DFT results

According to DFT-PBE, ZnIrOsV in F-43m, no. 216 has a cell volume V (16 atoms) of 220.6 Å³ and a volume per atom of 13.79 Å³. At the hybrid DFT (HSE06) level, WYBa3As5 in P-1, no. 2 shows a cell volume V of 1247 Å³ and a number of formula units Z of 4.